Calculated properties

Compound & Space group & Functional & E_coh (DMC) [eV per atom] \\
\hline
Rb2K2OI2 & I4/mmm & diffusion Monte Carlo on cohesion (with LDA's fixed nodes) & 2.80 \\
Al2SiTe & I-42d & diffusion Monte Carlo on cohesion (with LDA's fixed nodes) & 3.76 \\
CaSbO2I & P21/m & diffusion Monte Carlo on cohesion (with LDA's fixed nodes) & 4.33 \\
SrAl4O7 (strontium dialuminate) & C2/c & diffusion Monte Carlo on cohesion (with LDA's fixed nodes) & 6.34 \\